DFT results

ordered Mg₀.₅Cd₀.₅Te (space group Pm, no. 6) by r²SCAN+rVV10 and r²SCAN (remark: signs depend on the cell's orientation) -> piezoelectric charge constant (d11) -1.8 pC/N, piezoelectric charge constant (d12) 1.1 pC/N, piezoelectric charge constant (d13) 1.6 pC/N, piezoelectric charge constant (d15) -0.8 pC/N, piezoelectric charge constant (d24) -4.1 pC/N, piezoelectric charge constant (d26) 0.7 pC/N
Fe(CO₃)(O₂) (space group P1, no. 1) by r²SCAN+U+rVV10 and HSE06 (remark: signs depend on the cell's orientation) -> piezoelectric charge constant (d11) 6.7 pC/N, piezoelectric charge constant (d12) -2.9 pC/N, piezoelectric charge constant (d13) -3.3 pC/N, piezoelectric charge constant (d14) -28.9 pC/N, piezoelectric charge constant (d15) -1.2 pC/N, piezoelectric charge constant (d16) 25.2 pC/N